{"formula": "InSn4Bi", "sg": "C2/m", "xc": "r2SCAN+rVV10", "K0 [GPa]": 38}
{"formula": "Ca2O7S2", "sg": "#2", "case": "negative charge carriers (e⁻)", "xc": "HSE06 + spin-orbit coupling", "maximum PF/τ at 300 K [×10¹⁰ W/(m K² s)]": 13, "maximum PF/τ at 600 K [×10¹⁰ W/(m K² s)]": 21, "maximum PF/τ at 900 K [×10¹⁰ W/(m K² s)]": 25}
{"formula": "KLaSn3Te5", "sg": "#160", "case": "temperature: 300", "xc": "Boltzmann equation in r2SCAN+rVV10", "κl,avg (300 K, phonon BTE, r2SCAN) [W/(m·K)]": 1.09, "minimum over directions of the lattice thermal conductivity κl at 300 K from r2SCAN Boltzmann transport [W/(m·K)]": 0.73, "lattice thermal conductivity anisotropy ratio κ_max/κ_min at 300 K (BTE, r2SCAN)": 1.75, "mean phonon Γ/ω at 300 K (r2SCAN BTE) [%]": 2.27, "Wigner coherence term as a fraction of the total lattice thermal conductivity at 300 K (r2SCAN, Boltzmann transport) [%]": 15.78}
{"formula": "Se4Te4WZr3", "sg": "#156", "xc": "HSE06 hybrid DFT", "remark": "doubtful: it includes the strain energy of another functional's geometry", "heat of formation [eV atom⁻¹]": -0.84}
{"formula": "TcCl3", "sg": "R-3m", "xc": "r2SCAN+rVV10 shifted to the HSE06 gap", "refractive index nc at 589 nm": 2.69}
{"formula": "AgCl6Cs2Y", "sg": "#225", "xc": "r2SCAN+rVV10 shifted to the HSE06 gap", "threshold energy for direct absorption of 10 per micrometer [eV]": 5.81, "direct absorption coefficient at 589 nm [per μm]": 0.00, "η_max of an ideal 0.5 μm thick solar cell (direct transitions only) [%]": 0.0}
{"formula": "Ca2O4Sn", "sg": "#55", "case": "nitrogen-for-oxygen substitution (N(O)), 4g site at (0.23, 0.05, 0)", "xc": "HSE06 hybrid DFT", "emission FWHM at 300 K for hole capture in charge state -1 [eV]": 0.66}
{"formula": "CoO6WZn2", "sg": "#146", "xc": "r2SCAN+U", "mh* (ab plane) [m0]": 3.0, "c-axis hole effective mass [m0]": 7.7}
{"formula": "Fr3O4Os", "sg": "#139", "xc": "r2SCAN + spin-orbit coupling", "magnetic polarization J (spin only) [T]": 0.06}
{"formula": "Ga3Mg4Pd", "sg": "#25", "xc": "r2SCAN meta-GGA", "ρλ figure of merit along the worst transport axis [×10⁻¹⁶ Ω m²]": 31.0}
{"formula": "CuRh5Sc6", "sg": "#71", "xc": "r2SCAN meta-GGA", "ρλ figure of merit along the worst transport axis [×10⁻¹⁶ Ω m²]": 20.1}
{"formula": "GaAlP2", "sg": "I-42d", "case": "(101) surface, ending in half a plane of P over Ga, P and Al", "xc": "r2SCAN meta-GGA", "empty surface state depth below EC [eV]": 0.40, "isotropic surface stress f (tensile positive) [N/m]": 1.6}
{"formula": "Hf2InPt2Sb", "sg": "#122", "case": "(1 0 1) face, half a plane of Pt termination above HfSb", "xc": "r2SCAN meta-GGA", "E_surf [J m⁻²]": 1.85}
{"formula": "LiRb2Se4Ta", "sg": "#70", "xc": "r2SCAN+rVV10", "rubidium 4p occupation number per atom": 6.0, "Rb 4p-band center vs. VBM (occupied states) [eV]": -10.37, "tantalum 5d occupation number per atom": 3.8, "selenium 4p occupation number per atom": 4.8, "Se 4p-band center vs. VBM (occupied states) [eV]": -1.58}
{"formula": "Cu5Pt3", "sg": "#65", "xc": "r2SCAN meta-GGA", "imaginary part of the interband dielectric function at 3 eV": 12, "imaginary part of the interband dielectric function at 5 eV": 5.1}
{"formula": "GaK2Se6Tl", "sg": "#8", "xc": "DFT-LDA", "remark": "doubtful: the gap is so narrow that the bands may be inverted", "electron effective mass [m0]": 0.27}